| Formula | Symmetry | System | Method | Remark | Result | experimental value |
|---|---|---|---|---|---|---|
| RhAsSe | Pca21 | - | r2SCAN meta-GGA | - | modulus of elasticity in shear 91.1 GPa; elastic modulus (E) 225 GPa; Poisson's ratio ν 0.24; density 8.01 g cm⁻³; bulk modulus 142 GPa; elastic anisotropy index Aᵁ 0.26 | RhAsSe (pyrite type, Pa-3): density = 8.16 g/cm³ (298 K, X-ray density) |
| Ca2CuF8 | C2/m | (20-1) slab, terminated by F over F and Ca | r2SCAN meta-GGA | The electron affinity lies outside the usual range, so it may be wrong | perpendicular relaxation of the outermost fluorine atoms away from the slab's central plane 0.19 Å | - |
| Ca3BN3 | P4/mmm | electrons | HSE06 + SOC | - | Seebeck coefficient at room temperature and a carrier concentration of 1e+18 cm⁻³ -377 μV/K; Seebeck coefficient at room temperature and a carrier concentration of 1e+19 cm⁻³ -189 μV/K; Seebeck coefficient at room temperature and a carrier concentration of 1e+20 cm⁻³ -57 μV/K | - |
| ZrOF2 (zirconyl fluoride) | Pca2_1 | electrons as charge carriers | HSE06 + SOC | - | Seebeck coefficient at room temperature and a carrier concentration of 1e+18 cm⁻³ -760 μV/K; Seebeck coefficient at room temperature and a carrier concentration of 1e+19 cm⁻³ -562 μV/K; Seebeck coefficient at room temperature and a carrier concentration of 1e+20 cm⁻³ -364 μV/K; Seebeck coefficient at room temperature and a carrier concentration of 1e+21 cm⁻³ -171 μV/K | - |
| HgGeBr4 | C2/m | - | r²SCAN+rVV10 | - | ΔEf -0.53 eV/atom | - |
| MgV6O15 | Cm | (001) slab, terminated by a half layer of O over 2 O | r2SCAN meta-GGA | - | work function φ 6.65 eV | - |
| Na3SiSe4 | P2_1/c | H_i defect, under the most favorable growth conditions for the defect | r²SCAN+rVV10 with HSE06 band edges | - | formation energy at the VBM for charge state +1 0.19 eV; formation energy at the VBM for charge state 0 1.04 eV; formation energy at the VBM for charge state -1 2.17 eV | - |
| CaNi2As2 | P4/nmm | - | r2SCAN meta-GGA | - | DOS at EF 0.57 per eV per atom | - |
| CuSbAs2 | I-42d | - | HSE06 hybrid DFT | - | ΔEf 0.03 eV/atom | - |
| CsNdCdTe3 | Cmcm | - | r²SCAN+rVV10 and r²SCAN | - | centre of the most intense infrared absorption band 98 cm⁻¹; absolute infrared intensity of the most intense band 303 km/mol; total IR intensity 823 km/mol; frequency of the highest polar LO mode 168 cm⁻¹ | - |
| Ta2CSeS | P321 | - | optB88-vdW | - | ΔEf -0.91 eV/atom | - |
| KRhIO6 | P312 | - | r2SCAN meta-GGA | - | absolute local spin moment on Rh including SOC 0.49 μ_B; net μ_spin (SOC) 1.00 μB per formula unit | - |